Calculated properties

[r2SCAN+rVV10] Li-Ac-Bi compound LiAcBi (P6̄m2): transport spin polarisation Pt (negative for minority spin) = 19 %, root-mean-square Fermi speed ⟨v_F²⟩^(1/2) = 4.60 10⁵ m/s, ħω_p (minimum over directions) = 1.67 eV, resistivity × mean free path (ρλ) = 80.7 10⁻¹⁶ Ω m², product of bulk resistivity and mean free path along the most favourable axis = 68.5 10⁻¹⁶ Ω m², resistivity × electron MFP, worst axis = 88.6 10⁻¹⁶ Ω m²
[hybrid DFT (HSE06)] monoclinic magnesium wolframate: ΔEf = -2.45 eV atom⁻¹ [measured: formation enthalpy = -1516 kJ/mol, or -2.619 eV/atom (298 K)]
[PET-OMat-S (machine-learned potential)] Hf3Cu2Zn (P4/mmm): lowest ω_opt(Γ) (< 0 if imaginary) = 64.79 cm-1
[DFT (r2SCAN)] La-Cu-Ag compound LaCu₂Ag₂ (I4/mmm): reflectance at 450 nm = 51 %, reflectance at 550 nm = 52 %, reflectance at 633 nm = 69 %, reflectance at 650 nm = 71 %
[r2SCAN+rVV10 shifted to the HSE06 gap] C₃HClS₃ (P2₁/c): index of refraction at 589 nm along a principal axis tilted 21° from a = 1.87, n (E ∥ b, λ = 589 nm) = 2.41, refractive index (589 nm, 27° from c) = 2.47
[r2SCAN+U] thallium manganese tin fluoride (Tl₃Mn₂SnF₉) (P3̄m1): ΔEf = -2.41 eV atom⁻¹
[DFT (r2SCAN)] LiGd(CN₂)₂ (P2₁/m), gadolinium-155 Mössbauer spectra: δ(Gd) relative to the SmPd₃ source = 0.59 mm/s, signed quadrupole coupling constant (QCC) of Gd = 5.55 mm/s, Vzz at the Gd nucleus = 12.6 ×10²¹ V/m², asymmetry parameter of the electric field gradient at Gd = 0.42
[HSE06 + spin-orbit coupling] InₓAl₁₋ₓAs (x = 0.75)/InₓGa₁₋ₓAs (x = 0.5) heterojunction on a (001) In₀.₇₅Al₀.₂₅As substrate: conduction band offset ΔEc (positive if lower in In₀.₇₅Al₀.₂₅As) = -0.191 eV, valence band offset ΔEv (positive if lower in In₀.₅Ga₀.₅As) = -0.201 eV, calculated Eg(In₀.₇₅Al₀.₂₅As) = 0.851 eV, calculated Eg(In₀.₅Ga₀.₅As) = 0.459 eV
[DFT (r2SCAN)] Ca-Zn-Al compound Ca₂Zn₆Al (P3̄m1): Vzz at the Ca nucleus = 0.18 ×10²¹ V/m², asymmetry parameter of the electric field gradient at Ca = 0.00, Ca quadrupolar coupling magnitude = 0.174 MHz, highest Ca NQR frequency = 0.037 MHz, Vzz at the Zn nucleus = -1.85 ×10²¹ V/m², asymmetry parameter of the electric field gradient at Zn = 0.22
[r2SCAN+U] K₂CuCl₂F₂ (Cmce): mean Bader atomic volume of potassium = 19.0 Å^3, mean Bader atomic volume of copper = 10.0 Å^3, mean Bader atomic volume of chlorine = 32.2 Å^3, mean Bader atomic volume of fluorine = 13.9 Å^3
[DFT (r2SCAN)] indium gallium nitride (InGa₇N₈) (Cm), (001) facet, terminated by InGaN₂ over Ga₂N₂, from the bulk band edges: E_vac − E_CBM = 3.49 eV
[r2SCAN+rVV10 shifted to the HSE06 gap] Rb₆AuBr₂Cl₃ (C2/m): refractive index (589 nm, nearly ⊥ bc plane) = 1.72, refractive index (589 nm, 5° from c) = 1.72, n (E ∥ b, λ = 589 nm) = 1.74
[r2SCAN+rVV10] K2AlP2S7 (C2/m): valence-band separation Ev1 − Ev2 = 0.04 eV
[r2SCAN+rVV10] NbSi₂(101̄0)/In₂Si₂O₇(010) interface (remark: this method failed a lab check: work of separation): work of interfacial separation = 2.50 J m-2
[DFT (r2SCAN)] barium copper arsenide (BaCu₄As₂) (R3̄m): imaginary part of the interband dielectric function at 3 eV = 9.9, imaginary part of the interband dielectric function at 5 eV = 7.8
[hybrid DFT (HSE06)] YTiSbO6 (P-31c): optical dielectric constant = 4.01, refractive index = 2.00, birefringence magnitude = 0.192, sub-gap reflectivity R = 0.112, clamped-ion polarisability = 13.5 Å³ per formula unit
[DFT (r2SCAN)] Pt-Au-Zn compound Pt₄AuZn₁₀ (R3̄m): worst-axis ρ0λ = 18.4 ×10⁻¹⁶ Ω m²
[PET-OMat-S (machine-learned potential)] SrC₂N₂Se₂ (C2/c): cell volume per atom = 21.7 A^3/atom
[r2SCAN+rVV10 with HSE06 band edges] ZnGa₂O₄(100)/AgCl(100) interface: valence band offset ΔEv (positive if lower in AgCl) = -1.78 eV
[DFT (r2SCAN)] ZnAlPS (R3m): occupation n_3d per Zn atom = 10, mean energy of the filled zinc 3d states measured from the valence band edge = -6.48 eV, occupation n_3p per Al atom = 1.7, occupation n_3p per P atom = 4.2, mean energy of the filled phosphorus 3p states measured from the valence band edge = -2.16 eV, occupation n_3p per S atom = 5.1
[hybrid DFT (HSE06)] francium thallium aluminum chloride (Fr₂TlAlCl₆) (Fm3̄m): calculated smallest direct gap = 5.08 eV, calculated band gap with SOC = 4.44 eV, calculated direct band gap with SOC = 4.90 eV
[SCAN] Ca5MgTe5S (Cm) (remark: doubtful: it includes the strain energy of another functional's geometry): ΔEf = -1.74 eV atom⁻¹
[r2SCAN shifted to the HSE06 gap] calcium yttrium fluoride (CaY₂F₈) (Cm): static index of refraction (electronic only) = 1.52, optical dielectric constant = 2.32, refractive index at a wavelength of 589 nm = 1.53, static electronic birefringence = 0.038, optical anisotropy Δn (589 nm) = 0.040, Abbe number = 100
[DFT (r2SCAN)] NiCo₃As₃S₅ (R3): Vzz at the Ni nucleus = -2.39 ×10²¹ V/m², asymmetry parameter of the electric field gradient at Ni = 0.00, Ni quadrupolar coupling magnitude = 9.35 MHz, highest Ni NQR frequency = 4.68 MHz, Vzz at the Co nucleus = 3.43 ×10²¹ V/m², asymmetry parameter of the electric field gradient at Co = 0.83
[Vashishta (force field)] wurtzite InP (P63mc), +0.75% uniaxial strain along [1-100]: lowest ω_opt(Γ) (< 0 if imaginary) = 75.99 cm-1
[DFT (r2SCAN)] strontium palladium tin germanide (SrPdSn₂Ge) (I4mm): Pd quadrupolar coupling magnitude = 51.7 MHz, highest Pd NQR frequency = 15.5 MHz, Vzz at the Sn nucleus = 17.3 ×10²¹ V/m², asymmetry parameter of the electric field gradient at Sn = 0.37, Vzz at the Ge nucleus = -7.76 ×10²¹ V/m², asymmetry parameter of the electric field gradient at Ge = 0.00
[BEEF-vdW] half-Heusler hafnium nickel stannide: bulk elastic modulus = 123 GPa
[r2SCAN+U] K₃Ni(CO₃)(PO₄) (Pmmn) (remark: without LO-TO splitting): ω_max(Γ) = 1537 cm-1
[DFT (r2SCAN)] iron tin nitride (Fe₇SnN₂) (P4/mmm): net spin moment = 1.79 μB per atom
[DFT (r2SCAN)] Y4IrIn (F-43m), (311) surface: specific surface energy = 1.21 J m-2
[HISS] barium scandium oxide (Ba₂ScO₃) (Immm) (remark: without LO-TO splitting): ω_max(Γ) = 477 cm-1
[DFT (r2SCAN)] RbUO₂(NO₃)₃ (rubidium uranyl trinitrate) (R3̄c): energy separation between the two lowest conduction bands = 0.00 eV, hole effective mass = 33 m₀, density of states effective mass of holes = 22 m₀, valence-band effective DOS at 300 K = 2.6e+21 per cm³, valence-band separation Ev1 − Ev2 = 0.00 eV